Calculated properties

La6Ag3Au (P21/m) was studied in DFT-r2SCAN, where its resistivity × MFP, worst axis equals 43.4 ×10⁻¹⁶ Ω m².
BaSrPtGa (R3m) was studied in DFT-PBEsol, where its lowest zone-center optical phonon frequency (negative if imaginary) equals 58.19 cm^-1, its phonon-limited resistivity along the c axis at 300 K equals 75.10 μΩ cm and its electronic mean free path at T = 300 K equals 3.679 nm.
Nb replacing Te (Nb_Te) in PtTeSe4 (C2/m) (in the growth limit that most favours this defect) was studied in r²SCAN+rVV10 with HSE06 band edges, where its formation energy with the Fermi level at midgap equals 0.87 eV.
Within DFT-r2SCAN, KGaH3BP2O10 (C2/c) is found to have a dE_g/dP of 95.0 meV/GPa, a theoretical volume deformation potential of the band gap aV of -6.17 eV, a theoretical slope of the minimum direct gap vs. ln(V/V0) of -6.17 eV and a bulk modulus under hydrostatic loading of 65.0 GPa.
Sc2VCo3 (R-3m) was studied in DFT-r2SCAN, where its magnitude of the V quadrupole coupling constant equals 1.97 MHz, its highest NQR transition frequency for V equals 0.423 MHz, its principal component of the electric field gradient at the cobalt site equals 5.08 ×10²¹ V/m², its EFG asymmetry (Co) equals 0.19, its magnitude of the Co quadrupole coupling constant equals 51.6 MHz and its highest NQR transition frequency for Co equals 11.0 MHz.
Within DFT-r2SCAN, SrRh2Sb2 (I4/mmm) is found to have a minimum rhodium–antimony bond distance d_min of 2.60 Å and a minimum strontium–antimony bond distance d_min of 3.52 Å.
Within r²SCAN+rVV10 shifted to the HSE06 gap, BaPdThSe3 (Cmcm) is found to have a zero-frequency electronic refractive index of 2.84, an ε_inf of 8.08, a 589 nm refractive index of 3.28, a static electronic birefringence of 0.185, a birefringence at a wavelength of 589 nm of 0.141 and a photon energy at which the direct absorption coefficient reaches 1 μm⁻¹ of 1.85 eV.
La2Cu3Ag (Fmmm) was studied in DFT-r2SCAN, where its resistivity × MFP, worst axis equals 18.3 ×10⁻¹⁶ Ω m².
Within r²SCAN shifted to the HSE06 gap, Li2BaAsH (Cmcm) is found to have a na(589 nm) of 2.82, a RI at 589 nm (along b) of 3.12 and a refractive index nc at 589 nm of 3.12.
Within r²SCAN with HSE06 band edges, Mg on Al's site in CuAl3P2Se2 (P-4m2) (site 2f at 0.5 0.5 0.26) is found to have an ε(0/-1) − Ev of 0.18 eV and an Ec − ε(0/-1) of 1.73 eV.
the TiTa6V12WS38 (0001) surface (P-3) was studied in DFT-r2SCAN (remark: on the Ti side of (0001), next to Ti), where its DFT-r2SCAN energy of side-by-side CH4 dissociation products equals 0.60 eV.
Within DFT-r2SCAN, Y2AuGa3 (P3m1) is found to have an ε1 at 633 nm of 9.0 and an imaginary part of the dielectric function at 633 nm of 32.
Interstitial H in MgCdTe2 (Pmc21) was studied in r²SCAN+rVV10 with HSE06 band edges, where its ε(+1/-1) − Ev equals 1.21 eV and its Ec − ε(+1/-1) equals 1.20 eV.
HfZrS3Te (P-3m1) was studied in MS0, where its DOS within ~0.4 eV of EF equals 0.264 states/eV per atom.
Mg5S4Te (I-4m2) was studied in SG4, where its lowest zone-center optical phonon frequency (negative if imaginary) equals 45.06 cm^-1, its average electronic part of the relative permittivity equals 4.573, its n_avg (long-wavelength limit, mean over directions) equals 2.139 and its Δn (ne − no) equals -0.004.
Sc6P3SeS2 (C2/m) was studied in DFT-r2SCAN, where its ε1 at 633 nm equals 4.9 and its imaginary part of the dielectric function at 633 nm equals 4.2.
A randomly substituted solid solution of Fe0.75Al0.25Pt3 (Pm-3m) was studied in DFT-r2SCAN, where its ⟨dNN(Fe–Pt)⟩ equals 2.75 Å and its ⟨dNN(Al–Pt)⟩ equals 2.75 Å.
Within DFT-r2SCAN, TiRh4Pt4 (Cm) is found to have an absorptive part ε2 of the interband dielectric function averaged from 800 to 2500 nm of 94.
LaCu2(0001) [P6/mmm]/Zr5Te4(110) [I4/m] was studied in r²SCAN+rVV10, where its work of separation equals 1.49 J/m², its minimum atom–atom distance between film and substrate equals 2.61 Å and its work function difference (film minus the substrate) equals 0.74 eV.
Within r²SCAN+rVV10, AcH2I (P-3m1) is found to have an energy above hull (E_hull) of 0.0 meV/atom, a cohesive energy Ec of 3.61 eV per atom, a density of 6.43 g/cm3 and an E_form (SOC) of -1.116 eV per atom.
Sr3Ti5O12 (C2/c) was studied in DFT-HSE06, where its theoretical lowest direct bandgap equals 2.41 eV.
A neutral B vacancy defect (Vac_B) in Li2BF5 (I41/amd) (cell size N_atoms = 32) was studied in DFT (LDA) (remark: doubtful: the cell, or its vacuum, may be too small for this result), where its total spin magnetic moment of the cell equals 1 μ_B and its largest local magnetic moment (spin contribution) equals 0.178 μ_B.
Within r²SCAN+rVV10, Bi2Se2S (Pnma) is found to have a K/G of 2.32, a longitudinal sound velocity of 2.75 km s⁻¹, a transverse speed of sound of 1.44 km s⁻¹, a Debye velocity of 1.61 km s⁻¹, a Debye temperature of 159 K and a κ_min of 0.35 W m-1 K-1.
Within r²SCAN+rVV10 and PBEsol+U, Mg5MnSb4 (P3m1) is found to have a maximum polar-mode LO frequency ωLO of 261 cm^-1.